Computed values

| Compound | Symmetry | Case | Theory | Result |
|---|---|---|---|---|
| MgCd4Te5 (001) surface | #119 | outermost layer half a layer of Cd, subsurface Te and Mg, from the bulk band edges | HSE06 | surface IP 5.73 eV |
| CdZnSe2 (10-12) surface | #156 | outermost layer half a layer of Se, subsurface Zn, from the bulk band edges | r2SCAN+rVV10 | surface IP 6.43 eV |
| Al2GeO5 (010) surface | #63 | outermost layer 2 O, subsurface 2 Al, from the bulk band edges | HSE06 | surface IP 9.54 eV |
| LaY7O12 (001) surface | #15 | outermost layer O, subsurface YO, O and LaY, from the bulk band edges | HSE06 | surface IP 5.56 eV |
| TiS2 | - | nanosheet, keeping the HfS2 lattice | PBEsol | IP 6.28 eV |
| Ca5Ge3O11 (010) surface | #2 | outermost layer 2 O (out of GeO2), subsurface Ca, Ge (out of GeO2) and O, from the bulk band edges | HSE06 | surface IP 6.66 eV |
| MnGe3O8 (010) surface | #65 | - | r2SCAN | surface IP 7.72 eV |
| BaAl4O7 (100) surface | #31 | outermost layer BaO, subsurface Al, from the bulk band edges | HSE06 | surface IP 6.62 eV |
| Sr4CaO5 (110) surface | #87 | outermost layer SrO, subsurface CaO, from the bulk band edges | r2SCAN | surface IP 3.92 eV |
| Ag2Ga2SSe3 (100) surface | #5 | 10.9 Å slab | PBEsol | surface IP 6.06 eV |
| P2S3 | #31 | nanosheet, 2-layer-thick film | LDA | surface IP 6.08 eV |
| CaMgB14 (010) surface | #74 | outermost layer half a layer of CaMg, subsurface B, from the bulk band edges | r2SCAN | surface IP 3.95 eV |
| AlCr5Se8 | F-43m | (111) surface, ending in Cr over 4 Se, from the bulk band edges | r2SCAN | surface IP 6.40 eV |
| BaSr3Zr4O12 (010) surface | #6 | outermost layer Sr2O2, subsurface 2 O, from the bulk band edges | HSE06 | surface IP 5.06 eV |
| Sr2Pt3O8 (0001) surface | #166 | outermost layer Sr, subsurface 3 O, from the bulk band edges | r2SCAN | surface IP 2.08 eV |
| KN3 (11-20) surface | #166 | 4.1 Å slab | SCAN+rVV10 | surface IP 5.41 eV |